Computed values

YUPt6 (space group P4/mmm); r²SCAN; field gradient's asymmetry (Y): 0.00
BaGaF₅ (space group C2/c); r²SCAN; field gradient Vzz (Ba): -3.62 ×10²¹ V/m²; field gradient's asymmetry (Ba): 0.03; quadrupole coupling size (Ba): 20.6 MHz; highest NQR line (Ba): 10.3 MHz; field gradient Vzz (Ga): 9.88 ×10²¹ V/m²; field gradient's asymmetry (Ga): 0.73
K₂NaAs (space group P6₃/mmc); r²SCAN+rVV10; mean Bader basin volume (K): 24.8 Å³; mean Bader basin volume (Na): 13.5 Å³; mean Bader basin volume (As): 63.6 Å³
Co₂Si(001)/Ta₂C(01-11) interface; r²SCAN+rVV10; work of separation: 4.02 J/m²; shortest distance across: 1.89 Å; contact potential: 0.19 eV